## rhombohedral Al2Bi3In3P2 (R3m)
DFT (r2SCAN) results
cell volume V (hexagonal axes): 918.2 Å³
number of formula units Z: 3

## orthorhombic GeNi8Si6Sn (Amm2)
DFT (r2SCAN) results
cell volume V: 391.5 Å³
number of atoms in the cell: 32
volume per atom: 12.24 Å³

## WS3 (Pm-3m)
PET-MAD-S 1.6 (machine-learned potential) results
cell volume V: 101.3 Å³
number of atoms in the cell: 4
volume per atom: 25.33 Å³

## GaAl3N2Bi2 (Cmm2)
DFT (r2SCAN) results
cell volume V: 318.8 Å³
number of formula units Z: 2
volume per atom: 19.92 Å³

## SrNi4Ge3 (P4/mmm)
DFT (r2SCAN) results
cell volume V: 126.8 Å³
number of atoms in the cell: 8
volume per atom: 15.85 Å³

## tetragonal Co6TiW (P4/mmm)
PET-OMat-S (machine-learned potential) results
cell volume V (8 atoms): 91.87 Å³

## rhombohedral Al2AsP (R3m)
MACE-MPA-0 (machine-learned potential) results
cell volume V (hexagonal axes): 263.2 Å³
number of formula units Z: 3

## InO(OH) (Pmn21)
DFT (PBE) results
cell volume V (Z = 2): 83.36 Å³
volume per atom: 10.42 Å³

## hexagonal InPt2 (P63/mmc)
MACE-MPA-0 (machine-learned potential) results
cell volume V (Z = 2): 103.4 Å³
volume per atom: 17.23 Å³

## rutile stannic oxide (P42/mnm)
DFT (PBE) results
cell volume V: 75.71 Å³
number of atoms in the cell: 6

## hexagonal ordered Ba0.5Sr0.5O (P-6m2)
MACE-MPA-0 (machine-learned potential) results
cell volume V (4 atoms): 78.34 Å³

## K4VI6 (Im-3m)
r2SCAN+rVV10 results
cell volume V: 948.4 Å³
number of formula units Z: 2

## SiGe5N8 (Pm)
SevenNet-0 (machine-learned potential) results
cell volume V: 172.5 Å³
number of formula units Z: 1

## triclinic Fe3NiP10S2 (P-1)
DFT (PBEsol) results
cell volume V (Z = 1): 225.4 Å³

## La2UZrN4 (P2/m)
DFT (r2SCAN) results
cell volume V (8 atoms): 122.8 Å³

## tetragonal ordered GaSb0.5P0.5 (I-42d)
r2SCANh results
cell volume V: 383.5 Å³
number of atoms in the cell: 16

## tetragonal Ca2HgP2 (I4/mmm)
DFT (PBEsol) results
cell volume V: 264.7 Å³
number of atoms in the cell: 10

## rhombohedral B2NP (R3m)
PET-OMat-S (machine-learned potential) results
cell volume V (hexagonal axes, Z = 6): 210.1 Å³

## monoclinic NbNi5O8 (C2/m)
PBE+U results
cell volume V: 309.7 Å³
number of atoms in the cell: 28
volume per atom: 11.06 Å³

## brannerite-type zinc metavanadate (C2/m)
DFT (PBEsol) results
cell volume V: 195.3 Å³
number of atoms in the cell: 18

## rock-salt titanium monocarbide
DFT (PBE) results
cell volume V (8 atoms): 81.42 Å³

## SrNiHf2O6 (C2/m)
r2SCAN+U results
cell volume V: 304.2 Å³
number of atoms in the cell: 20
volume per atom: 15.21 Å³

## triclinic Br8Cu2KRu (P-1)
r2SCAN+rVV10 results
cell volume V (Z = 1): 337.7 Å³

## monoclinic Ni(IO3)2 (nickel(II) iodate) (P21)
r2SCAN+rVV10 results
cell volume V (18 atoms): 249.8 Å³